Simulation summary

H_i in ordered Mg0.5Zn0.5Se (space group Cm, #8) was studied in DD-RSH-CAM, where its (−/+) CTL above the VBM equals 2.19 eV and its (−/+) CTL below the CBM equals 1.59 eV.
P_Cr in magnesium chromate (space group Cmcm, #63) was studied in DD-RSH-CAM (remark: further charges may be stable), where its (−/0) CTL above the VBM equals 2.89 eV and its (−/0) CTL below the CBM equals 2.75 eV.
Within HSE06 hybrid DFT, Va_S in yttrium(III) sulfide (space group Pnma, #62) (4c site (0.27, 0.25, 0.19)) (remark: further charges may be stable) is found to have a (+/2+) CTL above the VBM of 1.37 eV, a (+/2+) CTL below the CBM of 0.09 eV, a (0/+) CTL above the VBM of 1.43 eV and a (0/+) CTL below the CBM of 0.02 eV.
Al on Be's site in Cd4BeSe5 (space group I-4) was studied in r2SCAN+rVV10 with HSE06 band edges, where its (0/+) CTL above the VBM equals 1.95 eV and its (0/+) CTL below the CBM equals 0.02 eV.
Va_Ag in C6H4Ag2N8 (space group Pna2_1, #33) (4a site at (0.15, 0.79, 0.39)) was studied in HSE06 hybrid DFT (remark: further charges may be stable), where its (−/0) CTL above the VBM equals 0.78 eV and its (−/0) CTL below the CBM equals 2.07 eV.
Sn_Bi in zircon-type BVO was studied in HSE06 hybrid DFT, where its (−/+) CTL above the VBM equals 2.34 eV and its (−/+) CTL below the CBM equals 1.40 eV.
Within HSE06 hybrid DFT, interstitial O in amorphous InGaZnO4 (mean over sites) (remark: this method failed its lab check; a learned potential made the glass) is found to have a (0/+) CTL above the VBM of 1.06 eV, a (0/+) CTL below the CBM of 1.63 eV, a (−/0) CTL above the VBM of 2.07 eV, a (−/0) CTL below the CBM of 0.62 eV, a (2−/−) CTL above the VBM of 1.41 eV and a (2−/−) CTL below the CBM of 1.28 eV.
Within HSE06 hybrid DFT, N_O in GaLiO8W2 (space group P2/c, #13) (at (x, y, z) = (0.39, 0.12, 0.91), Wyckoff 4g) (remark: further charges may be stable) is found to have a (−/0) CTL above the VBM of 1.95 eV and a (−/0) CTL below the CBM of 2.73 eV.